{"formula": "ScRb6S4", "sg": "P63mc", "xc": "hybrid DFT (HSE06)", "calculated bandgap energy [eV]": 0.0}
{"formula": "Ge8S3SeTe4", "sg": "R-3m", "xc": "DFT-PBEsol", "lowest zone-center optical phonon frequency (negative if imaginary) [cm^-1]": -108.7}
{"formula": "InGaNBi", "sg": "P3m1", "xc": "DFT-PBEsol", "lowest zone-center optical phonon frequency (negative if imaginary) [cm^-1]": 27.00}
{"formula": "BiLa6O12", "sg": "R-3", "xc": "DFT (r2SCAN)", "volume scaling exponent of the magnetic moment": 0.23, "bulk modulus B [GPa]": 128}
{"formula": "Pd3MgCa3", "sg": "Cmcm", "xc": "DFT (r2SCAN)", "ρλ product along the least favorable axis [×10⁻¹⁶ Ω m²]": 22.9}
{"formula": "Cu2Ti", "sg": "I4/mmm", "xc": "DFT (r2SCAN)", "smallest copper–copper separation d_min [Å]": 2.53, "Ti–Cu nearest-neighbor distance [Å]": 2.62}
{"formula": "Ca2VO7As", "sg": "Cm", "case": "hole transport", "xc": "r²SCAN + spin-orbit coupling", "Seebeck coefficient at 300 K and a carrier concentration of 1e+18 cm⁻³ [μV K⁻¹]": 673, "Seebeck coefficient at 300 K and a carrier concentration of 1e+19 cm⁻³ [μV K⁻¹]": 475, "Seebeck coefficient at 300 K and a carrier concentration of 1e+20 cm⁻³ [μV K⁻¹]": 283, "Seebeck coefficient at 300 K and a carrier concentration of 1e+21 cm⁻³ [μV K⁻¹]": 131}
{"formula": "ordered MnSe1.5S0.5", "sg": "Pm", "xc": "r²SCAN + spin-orbit coupling", "S orbital moment for magnetization along the b axis [μ_B]": 0.002}
{"formula": "C13H5ClO9Ru3", "sg": "P-1", "xc": "r²SCAN+rVV10", "E above hull [meV per atom]": 247, "crystal binding energy relative to isolated atoms [eV per atom]": 5.61, "ρ [g/cm3]": 2.54}
{"formula": "SZO (SrZrO3)", "sg": "C2/c", "case": "(001) surface, 11.1 Å thin film", "xc": "optB86b-vdW", "remark": "doubtful: it includes the strain energy of another functional's geometry", "γ_surf [J/m2]": 1.1}
{"formula": "CrCoLiO4", "sg": "Imma", "xc": "hybrid DFT (HSE06)", "maximum local magnetic moment [μ_B]": 1.68, "magnetization [T]": 0.36, "min(E_non-FM) − EFM [meV per magnetic atom]": 3}
{"formula": "SnNi8Sc3", "sg": "P3m1", "xc": "DFT (r2SCAN)", "ΔHf [eV per atom]": -0.4}